Simulation summary

SnP (tin phosphide) (I4mm, no. 107) | r2SCAN | G-modulus: 42 GPa | Young's modulus: 105 GPa
intermetallic FeNiPd$_{4}$ (C2/m, no. 12) | r2SCAN | G-modulus: 67.0 GPa | Young's modulus: 179 GPa | lateral contraction ratio ν: 0.33 | mass density: 10.7 g cm⁻³ | modulus of hydrostatic compression: 178 GPa | universal anisotropy index A^U: 0.87
intermetallic Ca$_{4}$In$_{5}$ (P6$_{3}$/mmc, no. 194) | r2SCAN | G-modulus: 14.6 GPa | Young's modulus: 38.6 GPa | lateral contraction ratio ν: 0.32 | mass density: 4.52 g cm⁻³ | modulus of hydrostatic compression: 35.4 GPa | universal anisotropy index A^U: 1.4
YRuIrB2 (I-4m2) | r2SCAN | G-modulus: 88.0 GPa | Young's modulus: 216 GPa | lateral contraction ratio ν: 0.23 | mass density: 9.33 g cm⁻³ | modulus of hydrostatic compression: 123 GPa | universal anisotropy index A^U: 1.8
MgPtSe$_{2}$ (magnesium platinum selenide) (Immm, no. 71) | r²SCAN+rVV10 | G-modulus: 24.6 GPa | Young's modulus: 60.0 GPa | lateral contraction ratio ν: 0.22 | mass density: 6.94 g cm⁻³ | modulus of hydrostatic compression: 27.0 GPa | universal anisotropy index A^U: 3.1
SrNi2B2 (Cmcm) | r2SCAN | G-modulus: 44.0 GPa | Young's modulus: 115 GPa | lateral contraction ratio ν: 0.30 | mass density: 5.02 g cm⁻³ | modulus of hydrostatic compression: 87.0 GPa | universal anisotropy index A^U: 26
Sc$_{6}$InS$_{3}$ (scandium indium sulfide) (P2$_{1}$/m, no. 11) | r2SCAN | G-modulus: 34.0 GPa | Young's modulus: 88.8 GPa | lateral contraction ratio ν: 0.31 | mass density: 3.86 g cm⁻³ | modulus of hydrostatic compression: 75.7 GPa | universal anisotropy index A^U: 1.2
intermetallic Ti$_{6}$AuGa (Pm-3, no. 200) | r2SCAN | G-modulus: 74.4 GPa | Young's modulus: 188 GPa | lateral contraction ratio ν: 0.26 | mass density: 7.04 g cm⁻³ | modulus of hydrostatic compression: 131 GPa | universal anisotropy index A^U: 0.06
LaTiMnGe$_{2}$ (lanthanum titanium manganese germanide) (I-4m2, no. 119) | r2SCAN | G-modulus: 55.2 GPa | Young's modulus: 136 GPa | lateral contraction ratio ν: 0.24 | mass density: 6.35 g cm⁻³ | modulus of hydrostatic compression: 85.8 GPa | universal anisotropy index A^U: 0.14
Ta$_{2}$PdSe$_{2}$S$_{4}$ (C2/m, no. 12) | r²SCAN+rVV10 | G-modulus: 24.1 GPa | Young's modulus: 61.2 GPa | lateral contraction ratio ν: 0.27 | mass density: 6.83 g cm⁻³ | modulus of hydrostatic compression: 33.6 GPa | universal anisotropy index A^U: 3.8
PdRhSe$_{4}$ (palladium rhodium selenide) (P2/m, no. 10) | r²SCAN+rVV10 | G-modulus: 27.4 GPa | Young's modulus: 72.5 GPa | lateral contraction ratio ν: 0.32 | mass density: 7.39 g cm⁻³ | modulus of hydrostatic compression: 61.9 GPa | universal anisotropy index A^U: 2.0
SrSc2MgAu4 (R-3m) | r2SCAN | G-modulus: 25.7 GPa | Young's modulus: 67.4 GPa | lateral contraction ratio ν: 0.31 | mass density: 9.39 g cm⁻³ | modulus of hydrostatic compression: 56.2 GPa | universal anisotropy index A^U: 1.1